First-principles data

Formula  Space group  Functional  Total magnetic moment [μB per formula unit]
Ag2HfF7  Cmcm  DFT-r2SCAN  0.00